tetradymite-type Bi2Te2Se (space group R-3m), electrons | r²SCAN+SOC (remark: The undoped crystal's own electrons and holes change the coefficient by 10 μV/K or more up to 10¹⁸ per cm³ at 300 K, up to 10¹⁹ at 600 K and up to 10²⁰ at 900 K, and the second set's often at heavier doping and lower temperature too. Those values hang on the gap, and on giving electrons and holes the same relaxation time. r2SCAN usually makes a gap too narrow. HSE06 gives these bands a gap of 0.27 eV) | S at carrier concentration 1e+19 cm⁻³ and T = 900 K -61 μV/K | S at carrier concentration 1e+20 cm⁻³ and T = 900 K -129 μV/K
LiCaSb (space group Pnma, No. 62), mobile holes (h⁺) | r²SCAN+SOC (remark: The undoped crystal's own electrons and holes change the coefficient by 10 μV/K or more up to 10¹⁸ per cm³ at 900 K, and the second set's often at heavier doping and lower temperature too. Those values hang on the gap, and on giving electrons and holes the same relaxation time. r2SCAN usually makes a gap too narrow. HSE06 gives these bands a gap of 1.06 eV) | S at carrier concentration 1e+18 cm⁻³ and T = 900 K 448 μV/K | S at carrier concentration 1e+19 cm⁻³ and T = 900 K 334 μV/K | S at carrier concentration 1e+20 cm⁻³ and T = 900 K 168 μV/K
Sr<sub>3</sub>MgSb<sub>2</sub>O<sub>9</sub> (space group P-3m1, No. 164), mobile holes (h⁺) | HSE06+SOC | S at carrier concentration 1e+18 cm⁻³ and T = 900 K 828 μV/K | S at carrier concentration 1e+19 cm⁻³ and T = 900 K 630 μV/K | S at carrier concentration 1e+20 cm⁻³ and T = 900 K 431 μV/K | S at carrier concentration 1e+21 cm⁻³ and T = 900 K 235 μV/K
cadmium oxide (space group P3m1, No. 156), electrons as charge carriers | HSE06+SOC | S at carrier concentration 1e+18 cm⁻³ and T = 900 K -410 μV/K | S at carrier concentration 1e+19 cm⁻³ and T = 900 K -223 μV/K | S at carrier concentration 1e+20 cm⁻³ and T = 900 K -78 μV/K
ScInF6 (space group R-3, rhombohedral), holes | r²SCAN+SOC (remark: The holes are so heavy that they may hop rather than move in bands, which the calculation assumes) | S at carrier concentration 1e+18 cm⁻³ and T = 900 K 926 μV/K | S at carrier concentration 1e+19 cm⁻³ and T = 900 K 728 μV/K | S at carrier concentration 1e+20 cm⁻³ and T = 900 K 529 μV/K | S at carrier concentration 1e+21 cm⁻³ and T = 900 K 331 μV/K
Na<sub>2</sub>MgSi<sub>5</sub>O<sub>12</sub> pyroxene, mobile holes (h⁺) | HSE06+SOC (remark: The holes are so heavy that they may hop rather than move in bands, which the calculation assumes) | S at carrier concentration 1e+18 cm⁻³ and T = 900 K 858 μV/K | S at carrier concentration 1e+19 cm⁻³ and T = 900 K 659 μV/K | S at carrier concentration 1e+20 cm⁻³ and T = 900 K 461 μV/K | S at carrier concentration 1e+21 cm⁻³ and T = 900 K 263 μV/K
ScAl<sub>2</sub>CON (space group R-3m, No. 166), electrons as charge carriers | r²SCAN+SOC (remark: The undoped crystal's own electrons and holes change the coefficient by 10 μV/K or more up to 10¹⁹ per cm³ at 600 K and up to 10²⁰ at 900 K, and the second set's often at heavier doping and lower temperature too. Those values, of which some even have their sign reversed, hang on the gap, and on giving electrons and holes the same relaxation time. r2SCAN usually makes a gap too narrow. HSE06 gives these bands a gap of 1.08 eV) | S at carrier concentration 1e+18 cm⁻³ and T = 900 K 147 μV/K | S at carrier concentration 1e+19 cm⁻³ and T = 900 K 98 μV/K | S at carrier concentration 1e+20 cm⁻³ and T = 900 K -266 μV/K | S at carrier concentration 1e+21 cm⁻³ and T = 900 K -210 μV/K
CdInSbS (space group R3m, No. 160), electrons as charge carriers | r²SCAN+SOC (remark: The undoped crystal's own electrons and holes change the coefficient by 10 μV/K or more up to 10¹⁹ per cm³ at 300 K, up to 10¹⁹ at 600 K and up to 10²⁰ at 900 K, and the second set's often at heavier doping and lower temperature too. Those values, of which some even have their sign reversed, hang on the gap, and on giving electrons and holes the same relaxation time. r2SCAN usually makes a gap too narrow. HSE06 gives these bands a gap of 0.04 eV) | S at carrier concentration 1e+18 cm⁻³ and T = 900 K -3 μV/K | S at carrier concentration 1e+19 cm⁻³ and T = 900 K -27 μV/K | S at carrier concentration 1e+20 cm⁻³ and T = 900 K -86 μV/K
PdGeS (space group Pca2<sub>1</sub>, No. 29), electrons as charge carriers | r²SCAN+SOC (remark: The undoped crystal's own electrons and holes change the coefficient by 10 μV/K or more up to 10¹⁹ per cm³ at 600 K and up to 10²⁰ at 900 K, and the second set's often at heavier doping and lower temperature too. Those values hang on the gap, and on giving electrons and holes the same relaxation time. r2SCAN usually makes a gap too narrow. HSE06 gives these bands a gap of 0.46 eV) | S at carrier concentration 1e+18 cm⁻³ and T = 900 K -98 μV/K | S at carrier concentration 1e+19 cm⁻³ and T = 900 K -142 μV/K | S at carrier concentration 1e+20 cm⁻³ and T = 900 K -194 μV/K | S at carrier concentration 1e+21 cm⁻³ and T = 900 K -102 μV/K
CaGa<sub>2</sub>As<sub>2</sub> (space group R-3m, No. 166), mobile holes (h⁺) | r²SCAN+SOC (remark: The undoped crystal's own electrons and holes change the coefficient by 10 μV/K or more up to 10¹⁹ per cm³ at 600 K and up to 10¹⁹ at 900 K, and the second set's often at heavier doping and lower temperature too. Those values hang on the gap, and on giving electrons and holes the same relaxation time. r2SCAN usually makes a gap too narrow. HSE06 gives these bands a gap of 0.38 eV) | S at carrier concentration 1e+19 cm⁻³ and T = 900 K 98 μV/K | S at carrier concentration 1e+20 cm⁻³ and T = 900 K 96 μV/K
Y<sub>4</sub>Al<sub>4</sub>O<sub>11</sub> (space group P1, No. 1), electrons as charge carriers | r²SCAN+SOC | S at carrier concentration 1e+18 cm⁻³ and T = 900 K -741 μV/K | S at carrier concentration 1e+19 cm⁻³ and T = 900 K -543 μV/K | S at carrier concentration 1e+20 cm⁻³ and T = 900 K -346 μV/K | S at carrier concentration 1e+21 cm⁻³ and T = 900 K -155 μV/K
Au<sub>2</sub>HfTe<sub>3</sub> (space group C2/m, No. 12), mobile holes (h⁺) | HSE06+SOC | S at carrier concentration 1e+18 cm⁻³ and T = 900 K 46 μV/K | S at carrier concentration 1e+19 cm⁻³ and T = 900 K 395 μV/K | S at carrier concentration 1e+20 cm⁻³ and T = 900 K 275 μV/K | S at carrier concentration 1e+21 cm⁻³ and T = 900 K 107 μV/K
Y<sub>2</sub>CF<sub>2</sub> (space group P-3m1, No. 164), electrons as charge carriers | HSE06+SOC | S at carrier concentration 1e+18 cm⁻³ and T = 900 K -681 μV/K | S at carrier concentration 1e+19 cm⁻³ and T = 900 K -483 μV/K | S at carrier concentration 1e+20 cm⁻³ and T = 900 K -288 μV/K | S at carrier concentration 1e+21 cm⁻³ and T = 900 K -120 μV/K
LaIrO<sub>3</sub> (space group Pnma, No. 62), electrons as charge carriers | r²SCAN+SOC (remark: The undoped crystal's own electrons and holes change the coefficient by 10 μV/K or more up to 10¹⁹ per cm³ at 900 K, and the second set's often at heavier doping and lower temperature too. Those values hang on the gap, and on giving electrons and holes the same relaxation time. r2SCAN usually makes a gap too narrow. HSE06 gives these bands a gap of 2.16 eV) | S at carrier concentration 1e+18 cm⁻³ and T = 900 K -409 μV/K | S at carrier concentration 1e+19 cm⁻³ and T = 900 K -632 μV/K | S at carrier concentration 1e+20 cm⁻³ and T = 900 K -452 μV/K | S at carrier concentration 1e+21 cm⁻³ and T = 900 K -259 μV/K
BaCaAlF7 (space group P2/c), holes | r²SCAN+SOC (remark: The holes are so heavy that they may hop rather than move in bands, which the calculation assumes) | S at carrier concentration 1e+18 cm⁻³ and T = 900 K 840 μV/K | S at carrier concentration 1e+19 cm⁻³ and T = 900 K 643 μV/K | S at carrier concentration 1e+20 cm⁻³ and T = 900 K 445 μV/K | S at carrier concentration 1e+21 cm⁻³ and T = 900 K 254 μV/K
rock-salt CsH (space group Fm-3m), holes | HSE06+SOC | S at carrier concentration 1e+18 cm⁻³ and T = 900 K 721 μV/K | S at carrier concentration 1e+19 cm⁻³ and T = 900 K 523 μV/K | S at carrier concentration 1e+20 cm⁻³ and T = 900 K 327 μV/K | S at carrier concentration 1e+21 cm⁻³ and T = 900 K 151 μV/K
GaSiTe (space group R-3m, No. 166), electrons as charge carriers | r²SCAN+SOC (remark: The undoped crystal's own electrons and holes change the coefficient by 10 μV/K or more up to 10¹⁸ per cm³ at 900 K, and the second set's often at heavier doping and lower temperature too. Those values hang on the gap, and on giving electrons and holes the same relaxation time. r2SCAN usually makes a gap too narrow. HSE06 gives these bands a gap of 1.08 eV) | S at carrier concentration 1e+18 cm⁻³ and T = 900 K -398 μV/K | S at carrier concentration 1e+19 cm⁻³ and T = 900 K -452 μV/K | S at carrier concentration 1e+20 cm⁻³ and T = 900 K -267 μV/K | S at carrier concentration 1e+21 cm⁻³ and T = 900 K -120 μV/K
Ag<sub>2</sub>HgGeSe<sub>2</sub>S<sub>2</sub> (space group Fmm2, No. 42), electrons as charge carriers | r²SCAN+SOC (remark: The undoped crystal's own electrons and holes change the coefficient by 10 μV/K or more up to 10¹⁸ per cm³ at 600 K and up to 10¹⁹ at 900 K, and the second set's often at heavier doping and lower temperature too. Those values hang on the gap, and on giving electrons and holes the same relaxation time. r2SCAN usually makes a gap too narrow. HSE06 gives these bands a gap of 0.82 eV) | S at carrier concentration 1e+18 cm⁻³ and T = 900 K -99 μV/K | S at carrier concentration 1e+19 cm⁻³ and T = 900 K -121 μV/K | S at carrier concentration 1e+20 cm⁻³ and T = 900 K -83 μV/K
Hf2ZrNiPd3As4 (space group Pm), electrons | r²SCAN+SOC (remark: The undoped crystal's own electrons and holes change the coefficient by 10 μV/K or more up to 10²⁰ per cm³ at 300 K, up to 10²¹ at 600 K and up to 10²¹ at 900 K, and the second set's often at heavier doping and lower temperature too. Those values, of which some even have their sign reversed, hang on the overlap, and on giving electrons and holes the same relaxation time. r2SCAN can close a real gap. HSE06 gives these bands no gap) | S at carrier concentration 1e+18 cm⁻³ and T = 900 K 1 μV/K | S at carrier concentration 1e+19 cm⁻³ and T = 900 K 1 μV/K | S at carrier concentration 1e+20 cm⁻³ and T = 900 K -5 μV/K | S at carrier concentration 1e+21 cm⁻³ and T = 900 K -49 μV/K
Ag2HgSnTe2S2 (space group Fmm2), electrons | r²SCAN+SOC (remark: The undoped crystal's own electrons and holes change the coefficient by 10 μV/K or more up to 10¹⁸ per cm³ at 300 K, up to 10¹⁹ at 600 K and up to 10²⁰ at 900 K, and the second set's often at heavier doping and lower temperature too. Those values hang on the overlap, and on giving electrons and holes the same relaxation time. r2SCAN can close a real gap. HSE06 gives these bands a gap of 0.29 eV) | S at carrier concentration 1e+18 cm⁻³ and T = 900 K -24 μV/K | S at carrier concentration 1e+19 cm⁻³ and T = 900 K -40 μV/K | S at carrier concentration 1e+20 cm⁻³ and T = 900 K -108 μV/K
sodium trithiocarbonate (space group C2/c, No. 15), mobile holes (h⁺) | r²SCAN+SOC | S at carrier concentration 1e+18 cm⁻³ and T = 900 K 744 μV/K | S at carrier concentration 1e+19 cm⁻³ and T = 900 K 552 μV/K | S at carrier concentration 1e+20 cm⁻³ and T = 900 K 354 μV/K | S at carrier concentration 1e+21 cm⁻³ and T = 900 K 158 μV/K
Ba<sub>4</sub>Ta<sub>2</sub>O<sub>9</sub> (space group P6<sub>3</sub>/m, No. 176), mobile holes (h⁺) | HSE06+SOC (remark: The holes are so heavy that they may hop rather than move in bands, which the calculation assumes) | S at carrier concentration 1e+18 cm⁻³ and T = 900 K 827 μV/K | S at carrier concentration 1e+19 cm⁻³ and T = 900 K 629 μV/K | S at carrier concentration 1e+20 cm⁻³ and T = 900 K 430 μV/K | S at carrier concentration 1e+21 cm⁻³ and T = 900 K 232 μV/K
Li<sub>3</sub>AuS<sub>2</sub> (space group Ibam, No. 72), electrons as charge carriers | HSE06+SOC | S at carrier concentration 1e+18 cm⁻³ and T = 900 K -581 μV/K | S at carrier concentration 1e+19 cm⁻³ and T = 900 K -384 μV/K | S at carrier concentration 1e+20 cm⁻³ and T = 900 K -195 μV/K | S at carrier concentration 1e+21 cm⁻³ and T = 900 K -50 μV/K
PdSnS (space group Pca2<sub>1</sub>, No. 29), electrons as charge carriers | HSE06+SOC | S at carrier concentration 1e+18 cm⁻³ and T = 900 K -98 μV/K | S at carrier concentration 1e+19 cm⁻³ and T = 900 K -164 μV/K | S at carrier concentration 1e+20 cm⁻³ and T = 900 K -222 μV/K | S at carrier concentration 1e+21 cm⁻³ and T = 900 K -92 μV/K